Computed values

| compound | space group | method | bulk modulus in HSE06 [GPa] | shear modulus in HSE06 [GPa] | Young's modulus in HSE06 [GPa] |
|---|---|---|---|---|---|
| MgCN2 | R-3m, No. 166 | HSE06 | 104 | 32 | 86 |
| Re3TcGa2Al2Si4 | P4mm | HSE06 | 224 | 179 | 424 |